the RPA on the spins' coupling (on r2SCAN+U's orbitals) gives Fe<sub>3</sub>(PO<sub>4</sub>)<sub>2</sub>·8H<sub>2</sub>O (C2/m, No. 12) (remark: too small to rank the orders) a lead of parallel spins by the RPA of -3 meV per magnetic atom. DFT-PBEsol gives CrPd<sub>6</sub>In (P4/mmm, No. 123) (+1.5% uniaxial strain along [100], other dimensions held) a mean distance to the nearest neighbour of 2.720 Å, a shortest distance from Cr to its first shell of neighbours of 2.697 Å and a longest distance from Cr to its first shell of neighbours of 2.779 Å. r2SCAN+rVV10 predicts that ordered Sn<sub>0.5</sub>Ge<sub>0.5</sub>Se (Pm, No. 6) has a volume of 25.6 Å³/atom. PBEsol+DMFT gives Ti3O4 (I4/mmm) a largest lasting moment of a d shell in the paramagnet of 0.116 μB, a largest instantaneous moment of a d shell of 1.415 μB and a mass enhancement of the quasiparticles of 1.307. PBEsol on HSE06 bands+SOC gives conduction electrons in AlSb (remark: The power factor isn't converged with the carriers' mesh of wavevectors) a highest phonon energy of 42 meV. DFT-r2SCAN gives Ca3Cu4Sn4 (Immm) a density of 5.99 g/cm³. DFT-r2SCAN predicts that HfCoNiSi2 (Cccm) (+2.4% biaxial strain in the (001) plane, other dimensions held) has a density of states within about 0.2 eV of the Fermi level of 0.569 states/eV per atom, an energy relative to the unstrained cell of 21.23 meV/atom and a mean in-plane stress, positive in tension of 10.27 GPa. r2SCAN with HSE06 band edges gives Sn on Bi's site in DyBi2O4I (P4/mmm) (in the growth that favours it most) a formation energy with Fermi level at valence band top (charge +1) of 0.74 eV, a formation energy with Fermi level at valence band top (charge 0) of 1.60 eV and a formation energy with Fermi level at valence band top (charge -1) of 2.85 eV. DFT-PBEsol gives the ScTiCo<sub>2</sub>(1 1 0) surface (Fm-3m, No. 225) (4.3 Å film) a mean distance to the nearest neighbour of 2.372 Å, a distance between the film's outermost nuclei of 2.711 Å and a shortest distance between two atoms of 2.319 Å. DFT-r2SCAN predicts that Co<sub>9</sub>S<sub>8</sub> (Fm-3m, No. 225) has a magnetic moment of 0.00 μB/atom. DFT-r2SCAN predicts that Y<sub>2</sub>Au<sub>4</sub>Ga<sub>3</sub>Ge (P-4m2, No. 115) has an interband ε2 (3 eV) of 11 and an interband ε2 (5 eV) of 7.6. RPBE gives PdGeSb (P21/c) (remark: on (100)) a double layer's capacitance in RPBE of 15.4 μF/cm² and a potential of zero charge in RPBE of -0.15 V.